Cs₃BaMg₂Br₉ in P3̄m1, trigonal by r2SCAN+rVV10 shifted to the HSE06 gap -> zero-frequency electronic refractive index 1.77, high-frequency dielectric constant 3.12, optical constant n at 589 nm 1.80, birefringence Δn at long wavelengths 0.007, refractive-index anisotropy at 589 nm 0.009, Abbe value 34
RbCaBrCl₂ in P4/mmm, tetragonal by r2SCAN+rVV10 shifted to the HSE06 gap -> zero-frequency electronic refractive index 1.65, high-frequency dielectric constant 2.73, optical constant n at 589 nm 1.68, birefringence Δn at long wavelengths 0.012, refractive-index anisotropy at 589 nm 0.014, Abbe value 41
Ba₂UCmO₆ in Fm3̄m, cubic by r2SCAN+U shifted to the HSE06 gap -> zero-frequency electronic refractive index 2.06, high-frequency dielectric constant 4.23, optical constant n at 589 nm 2.11, Abbe value 25, absorption threshold for vertical transitions at α = 1 μm⁻¹ 4.20 eV, computed optical absorption onset relative to E_g 0.31 eV
K₂Co(NO₂)₂Cl₂ in P1̄, triclinic by r2SCAN+U shifted to the HSE06 gap -> zero-frequency electronic refractive index 1.64, high-frequency dielectric constant 2.68, optical constant n at 589 nm 1.67, birefringence Δn at long wavelengths 0.228, refractive-index anisotropy at 589 nm 0.250, Abbe value 29
DySbI₆ in C2, monoclinic by r2SCAN+rVV10 shifted to the HSE06 gap -> zero-frequency electronic refractive index 2.41, high-frequency dielectric constant 5.81, optical constant n at 589 nm 2.64, birefringence Δn at long wavelengths 0.065, refractive-index anisotropy at 589 nm 0.105, Abbe value 7.0
CsDyMo2O8 in P2/c by r2SCAN shifted to the HSE06 gap -> zero-frequency electronic refractive index 1.97, high-frequency dielectric constant 3.86, optical constant n at 589 nm 2.01, birefringence Δn at long wavelengths 0.027, refractive-index anisotropy at 589 nm 0.026, Abbe value 30
C₁₅H₁₁NO₃ in P1̄, triclinic by r2SCAN+rVV10 shifted to the HSE06 gap -> zero-frequency electronic refractive index 1.89, high-frequency dielectric constant 3.58, optical constant n at 589 nm 1.98, birefringence Δn at long wavelengths 0.632, refractive-index anisotropy at 589 nm 0.783, Abbe value 12
bismuth zinc titanate in P4mm, tetragonal by r2SCAN+rVV10 shifted to the HSE06 gap -> zero-frequency electronic refractive index 2.29, high-frequency dielectric constant 5.24, optical constant n at 589 nm 2.37, birefringence Δn at long wavelengths 0.082, refractive-index anisotropy at 589 nm 0.101, absorption threshold for vertical transitions at α = 1 μm⁻¹ 3.63 eV
La₂AgP₂O in C2/m, monoclinic by r2SCAN shifted to the HSE06 gap -> zero-frequency electronic refractive index 3.36, high-frequency dielectric constant 11.3, optical constant n at 589 nm 3.86, birefringence Δn at long wavelengths 0.497, refractive-index anisotropy at 589 nm 0.226, absorption threshold for vertical transitions at α = 1 μm⁻¹ 0.98 eV
NaBa₄P₃O in I4/mcm, tetragonal by r2SCAN+rVV10 shifted to the HSE06 gap -> zero-frequency electronic refractive index 2.63, high-frequency dielectric constant 6.90, optical constant n at 589 nm 2.93, birefringence Δn at long wavelengths 0.049, refractive-index anisotropy at 589 nm 0.163, absorption threshold for vertical transitions at α = 1 μm⁻¹ 1.79 eV
LiMnCl₄ in P1̄, triclinic by r2SCAN+U+rVV10 shifted to the HSE06 gap -> zero-frequency electronic refractive index 1.96, high-frequency dielectric constant 3.86, optical constant n at 589 nm 2.12, birefringence Δn at long wavelengths 0.312, refractive-index anisotropy at 589 nm 0.431, absorption threshold for vertical transitions at α = 1 μm⁻¹ 2.46 eV
Sr₂ZnRhO₆ in P2₁/c, monoclinic by r2SCAN shifted to the HSE06 gap -> zero-frequency electronic refractive index 3.09, high-frequency dielectric constant 9.53, optical constant n at 589 nm 2.17, birefringence Δn at long wavelengths 0.034, refractive-index anisotropy at 589 nm 0.265, absorption threshold for vertical transitions at α = 1 μm⁻¹ 1.40 eV
AgCd₃PS₆ in Cc, monoclinic by r2SCAN shifted to the HSE06 gap -> zero-frequency electronic refractive index 2.33, high-frequency dielectric constant 5.42, optical constant n at 589 nm 2.45, birefringence Δn at long wavelengths 0.010, refractive-index anisotropy at 589 nm 0.019, absorption threshold for vertical transitions at α = 1 μm⁻¹ 2.73 eV
CrCm₂O₆ in C2/c, monoclinic by r2SCAN shifted to the HSE06 gap -> zero-frequency electronic refractive index 2.35, high-frequency dielectric constant 5.52, optical constant n at 589 nm 2.51, birefringence Δn at long wavelengths 0.025, refractive-index anisotropy at 589 nm 0.037, absorption threshold for vertical transitions at α = 1 μm⁻¹ 2.64 eV
Li₃Sm₂DySe₆ in C2/m, monoclinic by r2SCAN shifted to the HSE06 gap -> zero-frequency electronic refractive index 2.48, high-frequency dielectric constant 6.17, optical constant n at 589 nm 2.67, birefringence Δn at long wavelengths 0.111, refractive-index anisotropy at 589 nm 0.150, absorption threshold for vertical transitions at α = 1 μm⁻¹ 3.32 eV
Cs₂PbNiCl₆ in Fm3̄m, cubic by r2SCAN+U+rVV10 shifted to the HSE06 gap -> zero-frequency electronic refractive index 1.91, high-frequency dielectric constant 3.64, optical constant n at 589 nm 1.98, Abbe value 16, absorption threshold for vertical transitions at α = 1 μm⁻¹ 3.48 eV, computed optical absorption onset relative to E_g 0.09 eV
trivanadium pentoxide in P2/c, monoclinic by r2SCAN+U shifted to the HSE06 gap -> zero-frequency electronic refractive index 2.66, high-frequency dielectric constant 7.10, optical constant n at 589 nm 3.48, birefringence Δn at long wavelengths 0.282, refractive-index anisotropy at 589 nm 0.623, absorption threshold for vertical transitions at α = 1 μm⁻¹ 1.87 eV; vs experiment: electronic permittivity 3.3 (semiconducting low-temperature phase, single crystal, 296 K, reflectance spectra)
C₁₈H₁₂Cl₂N₂O₄ in P1̄, triclinic by r2SCAN+rVV10 shifted to the HSE06 gap -> zero-frequency electronic refractive index 2.02, high-frequency dielectric constant 4.06, optical constant n at 589 nm 2.18, birefringence Δn at long wavelengths 0.677, refractive-index anisotropy at 589 nm 0.847, absorption threshold for vertical transitions at α = 1 μm⁻¹ 1.93 eV
Rb₃NbTe₂Se₂ in Fmm2, orthorhombic by r2SCAN+rVV10 shifted to the HSE06 gap -> zero-frequency electronic refractive index 2.26, high-frequency dielectric constant 5.10, optical constant n at 589 nm 2.66, birefringence Δn at long wavelengths 0.071, refractive-index anisotropy at 589 nm 0.362, absorption threshold for vertical transitions at α = 1 μm⁻¹ 2.14 eV
Ag₃MgF₇ in C2/m, monoclinic by r2SCAN shifted to the HSE06 gap -> zero-frequency electronic refractive index 2.13, high-frequency dielectric constant 4.52, optical constant n at 589 nm 1.64, birefringence Δn at long wavelengths 0.383, refractive-index anisotropy at 589 nm 2.230, absorption threshold for vertical transitions at α = 1 μm⁻¹ 1.61 eV
CsYSnTe₃ in P2₁/m, monoclinic by r2SCAN+rVV10 shifted to the HSE06 gap -> zero-frequency electronic refractive index 2.82, high-frequency dielectric constant 7.98, optical constant n at 589 nm 2.98, birefringence Δn at long wavelengths 0.533, refractive-index anisotropy at 589 nm 0.512, absorption threshold for vertical transitions at α = 1 μm⁻¹ 1.48 eV
HfSeS in P2₁/m, monoclinic by r2SCAN+rVV10 shifted to the HSE06 gap -> zero-frequency electronic refractive index 2.94, high-frequency dielectric constant 8.64, optical constant n at 589 nm 3.56, birefringence Δn at long wavelengths 0.453, refractive-index anisotropy at 589 nm 0.769, absorption threshold for vertical transitions at α = 1 μm⁻¹ 2.33 eV; vs experiment: HfSeS (CdI2 type, P-3m1): electronic permittivity 9.8 (in the basal plane, 298 K, infrared reflectance)
RbGeF5 in P4/mmm by r2SCAN shifted to the HSE06 gap -> zero-frequency electronic refractive index 1.38, high-frequency dielectric constant 1.92, optical constant n at 589 nm 1.39, birefringence Δn at long wavelengths 0.001, refractive-index anisotropy at 589 nm 0.001, Abbe value 100
CuIn₅S₈ in C2, monoclinic by r2SCAN shifted to the HSE06 gap -> zero-frequency electronic refractive index 2.45, high-frequency dielectric constant 5.99, optical constant n at 589 nm 2.60, birefringence Δn at long wavelengths 0.035, refractive-index anisotropy at 589 nm 0.035, absorption threshold for vertical transitions at α = 1 μm⁻¹ 1.53 eV